Simulation summary

We ran r2SCAN on TbBO3 (space group R-3c) and found that its unit-cell volume (hexagonal axes) is 361.8 Å³ and its number of atoms in the cell is 30.

When monoclinic Y2Mo3Si4 (space group No. 14) is calculated with LDA, the unit cell volume is 289.8 Å³ and the number of atoms in the cell is 18.

When trigonal Mo3SiP5 (space group No. 157) is calculated with r2SCAN, the unit cell volume is 146.2 Å³ and the number of formula units Z is 1.

We ran PET-MAD-S 1.6 (machine-learned potential) on rhombohedral Co4GeSi3 (space group No. 146) and found that its unit cell volume (hexagonal axes) is 260.2 Å³ and its number of atoms in the cell is 24.

When tetragonal Cu2ZnHfSe4 (space group No. 121) is calculated with r2SCAN, the volume of the conventional unit cell is 366.6 Å³ and the number of atoms in the cell is 16.

We ran PET-OMAD-S (machine-learned potential) on AlZr2Au3 (space group P4/mmm) and found that its unit cell volume is 107.1 Å³ and its number of formula units Z is 1.

When Cs2IrCl2Br4 (space group I4/mmm) is calculated with r2SCAN, the conventional cell volume is 594.3 Å³ and the number of atoms in the cell is 18.

When MgSc2Te4 (space group Fd-3m) is calculated with r2SCAN+rVV10, the unit cell volume (56 atoms) is 1752 Å³.

We ran r2SCAN+U on rhombohedral CoThF6 (space group No. 148) and found that its unit cell volume (hexagonal axes) is 384.2 Å³ and its number of atoms in the cell is 24.

We ran MACE-MPA-0 (machine-learned potential) on monoclinic HfTaC2 (space group No. 10) and found that its unit cell volume is 141.1 Å³ and its number of formula units Z is 3.

We ran r2SCAN+rVV10 on monoclinic Ba8P5 (space group No. 12) and found that its volume of the unit cell (26 atoms) is 1139 Å³.

We ran r2SCAN on cubic SnV2O7 (space group No. 205) and found that its volume of the conventional unit cell (Z = 4) is 674.8 Å³ and its volume per atom is 16.87 Å³.